DFT results

rVV10 gives InTe (R-3m) a conventional cell volume (hexagonal axes) of 448.2 Å³ and a number of atoms in the cell of 12.
r²SCAN gives monoclinic Y2PdPt (P21/m) a cell volume of 177.3 Å³ and a number of atoms in the cell of 8.